DFT results

| compound | space group | method | result |
|---|---|---|---|
| AlZr4N2S | P-6m2 | r2SCAN | average QTAIM atomic volume of Al 24.8 Å³; average QTAIM atomic volume of Zr 13.8 Å³; average QTAIM atomic volume of N 12.6 Å³; average QTAIM atomic volume of S 20.3 Å³ |
| BrCa₈P₅ | No. 82 | r2SCAN | EFG Vzz (Br) 0.69 ×10²¹ V/m²; EFG asymmetry parameter η at the Br site 0.00; magnitude of CQ(Br) 5.19 MHz; highest nuclear quadrupole resonance frequency of bromine 2.59 MHz |